Simulation summary

Hf$_{3}$Si$_{2}$ (space group P4/mbm) / optB88-vdW / unit cell volume (Z = 2): 180.6 Å³
ZrNiSn half-Heusler / DFT (PBE) / unit cell volume: 232.6 Å³ / number of atoms in the cell: 12 / volume per atom: 19.38 Å³
TaAl$_{3}$ (space group P4/mmm) / DFT (PBEsol) / unit cell volume: 65.56 Å³ / number of atoms in the cell: 4
RuPd$_{2}$NiSi$_{4}$ (space group Pm) / MACE-MPA-0 (machine-learned potential) / unit cell volume (8 atoms): 110.8 Å³
K$_{3}$BrO (space group Pm-3m) / DFT (PBEsol) / unit cell volume: 138.6 Å³ / number of formula units Z: 1
Sr4Bi2S (space group I4/mmm) / r2SCAN0 / unit cell volume (14 atoms): 528.2 Å³ / volume per atom: 37.73 Å³
ZrHfO$_{4}$ (space group R-3m) / DFT (PBEsol) / unit cell volume (hexagonal axes): 192.5 Å³ / number of formula units Z: 3
Bi$_{2}$Ge$_{3}$S$_{3}$Te$_{3}$ (space group R3m) / r2SCAN+rVV10 / unit cell volume (hexagonal axes, Z = 3): 872.9 Å³
In$_{3}$PAsSb (space group P3m1) / r2SCAN meta-GGA / unit cell volume (6 atoms): 178.2 Å³ / volume per atom: 29.71 Å³
Bi$_{2}$CuPdO$_{6}$ (space group P2$_{1}$/c) / r2SCAN meta-GGA / unit cell volume (Z = 2): 253.2 Å³
RbNaIn$_{2}$Te$_{4}$ (space group P4/mcc) / r2SCAN+rVV10 / unit cell volume (16 atoms): 531.4 Å³
LiZnF3 (space group Pm-3m) / PET-OMAD-S (machine-learned potential) / unit cell volume (Z = 1): 62.42 Å³
Ga$_{2}$B$_{4}$N$_{5}$P (space group P3m1) / rVV10 / unit cell volume (12 atoms): 140.1 Å³
NaSbO$_{2}$ (space group Pca2$_{1}$) / DFT (PBE) / unit cell volume (16 atoms): 333.1 Å³
CoBiS (space group Pmn2$_{1}$) / rev-vdW-DF2 / unit cell volume: 109.1 Å³ / number of formula units Z: 2
YPd$_{2}$B$_{2}$C (space group I4/mmm) / DFT (PBEsol) / unit cell volume (Z = 2): 148.8 Å³
ScInO$_{3}$ (space group Pmn2$_{1}$) / r2SCAN meta-GGA / unit cell volume: 222.0 Å³ / number of formula units Z: 4
Mg$_{5}$HgS$_{6}$ (space group C2/c) / r2SCAN meta-GGA / unit cell volume (Z = 4): 875.0 Å³
tetragonal YNbO$_{4}$ (space group I4$_{1}$/a) / HSE06 hybrid DFT / unit cell volume (Z = 4): 295.0 Å³
Re$_{5}$Ag$_{3}$ (space group Cmm2) / HSE06 hybrid DFT / unit cell volume (Z = 2): 250.4 Å³
PtCuTe$_{4}$ (space group P2/m) / r2SCAN+D3(BJ)-ATM / unit cell volume: 146.3 Å³ / number of atoms in the cell: 6 / volume per atom: 24.38 Å³
TiHfTaGe$_{6}$ (space group P2) / optPBE-vdW / unit cell volume (Z = 1): 152.8 Å³
Zr$_{3}$TiN$_{4}$ (space group P-6m2) / DFT (PBEsol) / unit cell volume: 89.76 Å³ / number of formula units Z: 1 / volume per atom: 11.22 Å³
CrAu$_{8}$Ag$_{2}$ (space group P-1) / PET-OMat-S (machine-learned potential) (remark: not the ground state) / unit cell volume (Z = 1): 194.1 Å³
Hf3W2Si3 (space group P63/mcm) / MACE-MPA-0 (machine-learned potential) / unit cell volume: 262.6 Å³ / number of atoms in the cell: 16
BeCN$_{2}$ (space group Cmc2$_{1}$) / r2SCAN meta-GGA / unit cell volume (Z = 4): 120.6 Å³ / volume per atom: 7.540 Å³
Cd$_{2}$ZnSeTe$_{2}$ (space group I-4m2) / HSE06 hybrid DFT / unit cell volume: 372.6 Å³ / number of atoms in the cell: 12 / volume per atom: 31.05 Å³
zinc-blende CdSe (space group F-43m) / WC / unit cell volume: 222.9 Å³ / number of formula units Z: 4 / volume per atom: 27.86 Å³
Ge$_{5}$Si (space group Imm2) / PET-MAD-S 1.6 (machine-learned potential) / unit cell volume (Z = 2): 268.8 Å³ / volume per atom: 22.40 Å³
SnGe$_{2}$Si$_{3}$N$_{8}$ (space group R-3m) / PET-OMat-S+D3(BJ) (machine-learned potential) / unit cell volume (hexagonal axes, 42 atoms): 404.7 Å³
Hg$_{4}$S$_{3}$Te (space group R3m) / PET-OMAD-S (machine-learned potential) / unit cell volume (hexagonal axes): 658.2 Å³ / number of atoms in the cell: 24
CaBiI$_{2}$ (space group R-3m) / rev-vdW-DF2 / unit cell volume (hexagonal axes): 957.6 Å³ / number of formula units Z: 6 / volume per atom: 39.90 Å³